Simulation summary

BaNiRuP2 in I-4m2 by r2SCAN → states at the Fermi level 0.62 per eV per atom
orthorhombic Ba2Pd4Si3 in Cmce, no. 64 by r2SCAN → states at the Fermi level 0.45 per eV per atom
orthorhombic TiFeP in Pnma, no. 62 by r2SCAN → states at the Fermi level 0.58 per eV per atom
Ti6CoNi in I4/mmm by r2SCAN → states at the Fermi level 0.85 per eV per atom
rhombohedral YMg2Pd9 in R-3m, no. 166 by r2SCAN → states at the Fermi level 0.75 per eV per atom
ScRhIrSn in I-4m2 by r2SCAN → states at the Fermi level 0.23 per eV per atom
tetragonal YCu2Sn2 in P4/nmm, no. 129 by r2SCAN → states at the Fermi level 0.30 per eV per atom
tetragonal La2Ir3AgSb4 in P-4m2, no. 115 by r2SCAN → states at the Fermi level 0.43 per eV per atom
tetragonal HfWMn2 in P4/mmm, no. 123 by r2SCAN → states at the Fermi level 0.25 per eV per atom
tetragonal HfNbAg2Ge4 in P4mm, no. 99 by r2SCAN → states at the Fermi level 0.24 per eV per atom
tetragonal Ca2MgAl in P4/mmm, no. 123 by r2SCAN → states at the Fermi level 0.58 per eV per atom
monoclinic La3PuS4 in C2/m, no. 12 by r2SCAN → states at the Fermi level 0.58 per eV per atom
monoclinic YZrNbN3 in P2_1/m, no. 11 by r2SCAN → states at the Fermi level 0.29 per eV per atom
orthorhombic VCrB3 in Cmcm, no. 63 by r2SCAN → states at the Fermi level 0.32 per eV per atom
tetragonal V2Pt9Zn in P4/mmm, no. 123 by r2SCAN → states at the Fermi level 0.71 per eV per atom
Mg5ZnIn4 in P4/mmm by r2SCAN → states at the Fermi level 0.34 per eV per atom
monoclinic Cr3Ga4 in C2/m, no. 12 by r2SCAN → states at the Fermi level 0.38 per eV per atom
monoclinic ordered Zr0.5Ti0.5Te2 in P2/m, no. 10 by r2SCAN+rVV10 → states at the Fermi level 0.33 per eV per atom
Y2CoAl4Ge2 in I4/mmm by r2SCAN → states at the Fermi level 0.20 per eV per atom
Ta3Ru2Pt in Cmmm by r2SCAN → states at the Fermi level 0.79 per eV per atom
hexagonal Ni2HfSn in P6_3/mmc, no. 194 by r2SCAN → states at the Fermi level 0.71 per eV per atom
orthorhombic YMg5Rh2 in Immm, no. 71 by r2SCAN → states at the Fermi level 0.44 per eV per atom
rhombohedral BaPdCu2 in R3m, no. 160 by r2SCAN → states at the Fermi level 0.44 per eV per atom
TlOsO4 in I41/a by r2SCAN → states at the Fermi level 0.074 per eV per atom